Computed values

When Li$_2$ZnSiO$_4$ (lithium zinc silicate) (C2/m) is calculated with MACE-MPA-0 (machine-learned potential), the Voigt–Reuss–Hill shear modulus is 47.89 GPa, the aggregate Young's modulus Y (VRH) is 121.0 GPa, the ν (Hill average) is 0.263, the longitudinal wave speed c$_L$ in a polycrystal is 6.107 km s⁻¹, the isotropic aggregate V$_S$ is 3.464 km s⁻¹ and the Debye temperature Θ$_D$ from the average sound velocity is 553.1 K.

When Ag$_2$Pd$_5$Se (I4mm) (on the lattice of Pd5Ag2Te) is calculated with GGA-PBEsol, the elastic constant C$_{33}$ is 178.1 GPa, the elastic constant C$_{44}$ is 34.18 GPa and the ν (Hill average) is 0.414.

We ran r2SCAN+rVV10 with HSE06 band edges on fcc Au(100) deposited on tetragonal Ca$_4$As$_2$O(001) (remark: this method failed a lab check: a barrier's change between two metals on one substrate) and found that its Schottky barrier to the conduction band is 0.864 eV and its Schottky barrier to the valence band is 0.996 eV.

We ran r²SCAN on HfY$_2$As$_3$ (I4/mmm) and found that its electronic DOS at the Fermi energy is 0.26 per eV per atom.

When holes in V2O5 (C2/m) is calculated with HSE06 + SOC, the (PF/τ)_max (300 K) is 25 ×10¹⁰ W/(m K² s), the (PF/τ)_max (600 K) is 40 ×10¹⁰ W/(m K² s) and the (PF/τ)_max (900 K) is 48 ×10¹⁰ W/(m K² s).

We ran r2SCAN+rVV10 on Sn$_5$SbTe$_4$ (I4/m) (remark: metallic, and in good metals electrons carry most of the heat) and found that its K/μ is 1.94, its longitudinal elastic wave velocity (v$_l$) is 3.51 km s⁻¹, its transverse sound velocity is 1.94 km s⁻¹, its average sound speed v$_{avg}$ is 2.16 km s⁻¹, its Debye temperature θ$_D$ is 205 K and its minimum lattice thermal conductivity is 0.42 W m-1 K-1.

When the H interstitial in Cd$_2$GeSiP$_4$ (I-4) is calculated with r2SCAN with HSE06 band edges, the (+/-) transition level above the valence band is 1.33 eV and the (+/-) transition level below the conduction band is 0.76 eV.

We ran r2SCAN + SOC on ScCu$_2$YO$_4$ (P-3m1) and found that its valence-band spin splitting is 0.00 meV, its valence-band spin-splitting constant is 0.00 eV Å, its magnitude of the conduction-band spin splitting is 0.00 meV and its conduction-band spin-splitting coefficient α is 0.00 eV Å.

We ran r²SCAN on RhPS (P2$_1$3) and found that its formation energy per atom is -0.86 eV/atom.

When PdPtNb$_2$ (I4/mmm) (on the lattice of Nb2PtNi) is calculated with LDA, the mean density of states in a window of roughly ±0.2 eV centred on E$_F$ is 0.609 states/eV per atom and the mean Fermi velocity ⟨v$_F$⟩ is 6.008 10⁵ m/s.

When Ag$_6$SiO$_8$S (I4$_1$/amd) is calculated with HSE06 + SOC, the undoped electrical conductivity over relaxation time at 600 K is 0.00064 ×10¹⁸ per Ω m s and the undoped electrical conductivity over relaxation time at 900 K is 0.021 ×10¹⁸ per Ω m s.

When Au$_2$SrO$_2$ (I4$_1$/amd) is calculated with BEEF-vdW, the average volume per atom is 18.7 Å^3/atom.